* TlHfPS5 (P-1): r2SCAN+rVV10 electron density-of-states effective mass 2.6 m_e, conduction-band effective DOS at 300 K 1e+20 cm^-3, spacing of the two lowest CBs 0.16 eV, mh* 1.9 m_e, mh* (DOS) 4.0 m_e, effective DOS Nv (T = 300 K) 2e+20 cm^-3
* lanthanum magnesium boride LaMgB₁₂ (No. 123): r²SCAN average interband ε₂ between 800 and 2500 nm 5.4
* TaFeRhGa intermetallic (No. 216): r²SCAN 5d-projected electron count per Ta site in the occupied bands 3.9, occupied Ta 5d band center relative to the Fermi level -3.20 eV, 3d-projected electron count per Fe site in the occupied bands 6.9, occupied Fe 3d band center relative to the Fermi level -1.95 eV, 4d-projected electron count per Rh site in the occupied bands 8.2, occupied Rh 4d band center relative to the Fermi level -3.61 eV
* Ba₄As₂O(110) [I4/mmm]/BiI₃(011̄2) [R3̄]: r2SCAN+rVV10 with HSE06 band edges VBO (Ba₄As₂O relative to BiI₃) 1.64 eV, CBO (Ba₄As₂O relative to BiI₃) 0.768 eV
* WMo₂ intermetallic (No. 63): r²SCAN average interband ε₂ between 800 and 2500 nm 23
* SrNiTi(PO₄)₃ (No. 146): r2SCAN+U bulk modulus 52 GPa
* cesium zinc oxide Cs₂Zn₃O₄ (No. 72): r2SCAN shifted to the HSE06 gap refractive index n (λ → ∞) 1.87, electronic part of the relative permittivity (εel) 3.49, refractive index at 589 nm 1.91, double refraction at long wavelengths 0.039, optical anisotropy Δn (589 nm) 0.043, Abbe value 28
* ZnO/Mg0.3125Zn0.6875O on Mg0.1875Zn0.8125O(0001): HSE06 with spin–orbit coupling CBO (Mg₀.₃₁₂₅Zn₀.₆₈₇₅O relative to ZnO) 0.411 eV, calculated energy gap of ZnO 2.472 eV, calculated energy gap of Mg₀.₃₁₂₅Zn₀.₆₈₇₅O 3.148 eV
* K₂ZnCr₂O₈·2H₂O (No. 15): r²SCAN electron effective mass along b 2.8 m_e, [101]-direction electron mass 8.9 m_e
* potassium thallium bromide KTl₃Br₆ (No. 14): r2SCAN+rVV10 K-site Vzz 1.11 ×10²¹ V/m², quadrupole asymmetry parameter for potassium 0.28, K quadrupolar coupling constant CQ (absolute value) 1.62 MHz, highest K NQR frequency 0.822 MHz
* Cu₆₂Y₃₈ glass: r²SCAN (remark: a learned potential made the glass) mass per unit volume 6.38 g cm⁻³
* (1 1 2)-oriented ErB₂C₂ surface (No. 127): r²SCAN surface energy σ 1.93 J m-2